Computed values

BaY2TiO6 in R3 was studied in r²SCAN, where its formation energy from the elements equals -3.52 eV atom⁻¹. In₂Al₃N₄Sb in Cm was studied in MACE-MPA-0 (machine-learned potential) (remark: doubtful: it relaxed to a cell whose proportions differ from the given one's by over 8%), where its formation energy from the elements equals -0.53 eV atom⁻¹. Ba6PtS5 in C2/m was studied in r2SCAN+rVV10, where its formation energy from the elements equals -2.20 eV atom⁻¹. Within GGA-PBEsol, MgAuZn₂ in P4/mmm is found to have a formation energy from the elements of -0.25 eV atom⁻¹.